{"compound": "MnZr(BO3)2", "space_group": "R-3", "method": "r2SCAN+U", "stiffness coefficient c15 [GPa]": 6.7}
{"compound": "Al2 Au1 Ti2", "space_group": "P4/mbm, No. 127", "method": "r2SCAN meta-GGA", "stiffness coefficient c11 [GPa]": 239, "stiffness coefficient c12 [GPa]": 101, "stiffness coefficient c13 [GPa]": 74.9, "stiffness coefficient c33 [GPa]": 178, "stiffness coefficient c44 [GPa]": 106, "stiffness coefficient c66 [GPa]": 89.0}
{"compound": "Ca1 Cl6 Rb1 Sc1", "space_group": "P3̄1c, No. 163", "method": "r2SCAN+rVV10", "stiffness coefficient c11 [GPa]": 36.6, "stiffness coefficient c12 [GPa]": 21.2, "stiffness coefficient c13 [GPa]": 12.9, "stiffness coefficient c33 [GPa]": 12.8, "stiffness coefficient c44 [GPa]": 9.1, "stiffness coefficient c15 [GPa]": 4.6}
{"compound": "Bi1 O12 P4", "space_group": "C2/c, No. 15", "method": "r2SCAN meta-GGA", "stiffness coefficient c44 [GPa]": 24.1, "stiffness coefficient c55 [GPa]": 37.7, "stiffness coefficient c66 [GPa]": 35.9, "stiffness coefficient c15 [GPa]": 12.2, "stiffness coefficient c25 [GPa]": -6.7, "stiffness coefficient c35 [GPa]": 11.5}
{"compound": "O8 P2 V1 Zr1", "space_group": "C2/m, No. 12", "method": "r2SCAN+U", "stiffness coefficient c11 [GPa]": 139, "stiffness coefficient c12 [GPa]": 76.7, "stiffness coefficient c13 [GPa]": 42.9, "stiffness coefficient c22 [GPa]": 270, "stiffness coefficient c23 [GPa]": 87.3, "stiffness coefficient c33 [GPa]": 115}
{"compound": "Ag4Zn", "space_group": "I4/m", "method": "r2SCAN meta-GGA", "stiffness coefficient c16 [GPa]": -16.6}
{"compound": "Ag2 Bi1 F8 Zn1", "space_group": "P2/m, No. 10", "method": "r2SCAN meta-GGA", "stiffness coefficient c44 [GPa]": 11.7, "stiffness coefficient c55 [GPa]": 21.4, "stiffness coefficient c66 [GPa]": 27.8, "stiffness coefficient c15 [GPa]": -6.5, "stiffness coefficient c25 [GPa]": 0.7, "stiffness coefficient c35 [GPa]": 0.9}
{"compound": "Ba2 Cu1 Mo1 O6", "space_group": "C2/m, No. 12", "method": "r2SCAN meta-GGA", "stiffness coefficient c44 [GPa]": 24.9, "stiffness coefficient c55 [GPa]": 45.4, "stiffness coefficient c66 [GPa]": 51.8, "stiffness coefficient c15 [GPa]": 5.2, "stiffness coefficient c25 [GPa]": -5.0, "stiffness coefficient c35 [GPa]": 2.6}
{"compound": "Ga1 Li1", "space_group": "Fd3̄m, No. 227", "method": "r2SCAN meta-GGA", "stiffness coefficient c11 [GPa]": 87.2, "stiffness coefficient c12 [GPa]": 33.1, "stiffness coefficient c44 [GPa]": 61.0}
{"compound": "Ge1 Ti1 Zr1", "space_group": "P4/nmm, No. 129", "method": "r2SCAN meta-GGA", "stiffness coefficient c11 [GPa]": 192, "stiffness coefficient c12 [GPa]": 125, "stiffness coefficient c13 [GPa]": 70.9, "stiffness coefficient c33 [GPa]": 288, "stiffness coefficient c44 [GPa]": 84.4, "stiffness coefficient c66 [GPa]": 129}
{"compound": "Au2 Nb1 Pd2", "space_group": "C2/m, No. 12", "method": "r2SCAN meta-GGA", "stiffness coefficient c44 [GPa]": 106, "stiffness coefficient c55 [GPa]": 60.8, "stiffness coefficient c66 [GPa]": 98.6, "stiffness coefficient c15 [GPa]": 17.2, "stiffness coefficient c25 [GPa]": 1.2, "stiffness coefficient c35 [GPa]": -16.1}
{"compound": "Cu1 Ir1 Rh2 Y4", "space_group": "P4/mmm, No. 123", "method": "r2SCAN meta-GGA", "stiffness coefficient c11 [GPa]": 159, "stiffness coefficient c12 [GPa]": 79.8, "stiffness coefficient c13 [GPa]": 88.7, "stiffness coefficient c33 [GPa]": 148, "stiffness coefficient c44 [GPa]": 39.9, "stiffness coefficient c66 [GPa]": 24.6}
{"compound": "Ba3Pd4Ga4", "space_group": "I-43m", "method": "r2SCAN meta-GGA", "stiffness coefficient c11 [GPa]": 97.1, "stiffness coefficient c12 [GPa]": 51.8, "stiffness coefficient c44 [GPa]": 23.5}
{"compound": "H6 O6 Sr2 Zn1", "space_group": "P2₁/c, No. 14", "method": "r2SCAN meta-GGA", "stiffness coefficient c46 [GPa]": -0.1}
{"compound": "Cr3 P4 Rh1", "space_group": "Pm, No. 6", "method": "r2SCAN meta-GGA", "stiffness coefficient c11 [GPa]": 239, "stiffness coefficient c12 [GPa]": 41.0, "stiffness coefficient c13 [GPa]": 73.9, "stiffness coefficient c22 [GPa]": 168, "stiffness coefficient c23 [GPa]": 71.4, "stiffness coefficient c33 [GPa]": 245}
{"compound": "Li3 Nb1 O4", "space_group": "C2/m, No. 12", "method": "r2SCAN meta-GGA", "stiffness coefficient c46 [GPa]": 37.2}
{"compound": "K1 O12 P4 Pr1", "space_group": "P2₁, No. 4", "method": "r2SCAN meta-GGA", "stiffness coefficient c46 [GPa]": -3.0}
{"compound": "Ag3 Mg4", "space_group": "I4/mmm, No. 139", "method": "r2SCAN meta-GGA", "stiffness coefficient c11 [GPa]": 83.3, "stiffness coefficient c12 [GPa]": 56.9, "stiffness coefficient c13 [GPa]": 53.5, "stiffness coefficient c33 [GPa]": 75.0, "stiffness coefficient c44 [GPa]": 54.7, "stiffness coefficient c66 [GPa]": 54.8}
{"compound": "H4 Pd1 Sr2", "space_group": "Pnma, No. 62", "method": "r2SCAN meta-GGA", "stiffness coefficient c44 [GPa]": 30.5, "stiffness coefficient c55 [GPa]": 25.1, "stiffness coefficient c66 [GPa]": 32.0}
{"compound": "Ba1 Pd2 Zn2", "space_group": "Fddd, No. 70", "method": "r2SCAN meta-GGA", "stiffness coefficient c44 [GPa]": 20.4, "stiffness coefficient c55 [GPa]": 19.6}
{"compound": "La1 O6 Ru1 Sr1 Zn1", "space_group": "Pc, No. 7", "method": "r2SCAN and HSE06", "stiffness coefficient c11 [GPa]": 249, "stiffness coefficient c12 [GPa]": 114, "stiffness coefficient c13 [GPa]": 136, "stiffness coefficient c22 [GPa]": 207, "stiffness coefficient c23 [GPa]": 113, "stiffness coefficient c33 [GPa]": 235}
{"compound": "Na1 O6 Si2 Ti1", "space_group": "P1̄, No. 2", "method": "r2SCAN+U", "stiffness coefficient c44 [GPa]": 46.3, "stiffness coefficient c55 [GPa]": 63.4, "stiffness coefficient c66 [GPa]": 63.2, "stiffness coefficient c14 [GPa]": 4.7, "stiffness coefficient c15 [GPa]": -32.3, "stiffness coefficient c16 [GPa]": -26.9}
{"compound": "As2 La1 Rh2", "space_group": "C2/m, No. 12", "method": "r2SCAN meta-GGA", "stiffness coefficient c46 [GPa]": 2.2}
{"compound": "S3 Sn1 Ti1", "space_group": "Pnma, No. 62", "method": "r2SCAN+rVV10", "stiffness coefficient c44 [GPa]": 18.7, "stiffness coefficient c55 [GPa]": 25.6, "stiffness coefficient c66 [GPa]": 30.4}